When AgRhSe₂ in R3̄m, No. 166 is calculated with HSE06, the calculated Eg^dir is 1.25 eV.

When NaAlSeS in Pna2₁, No. 33 is calculated with r2SCAN, the calculated Eg^dir is 3.81 eV.